DFT results

NVZr3 [C2/m, no. 12]; PBEsol+DMFT; electronic heat capacity coefficient: 12.700 mJ/(mol K²)
HfTiAg2 [P4mm]; PBEsol+DMFT; electronic heat capacity coefficient: 6.064 mJ/(mol K²)
CdRu2P [Cmcm]; PBEsol+DMFT; electronic heat capacity coefficient: 10.108 mJ/(mol K²)
γ-TiAl [P4/mmm], +2.4% shear strain between [001] and [110]; PBEsol+DMFT; electronic heat capacity coefficient: 5.800 mJ/(mol K²)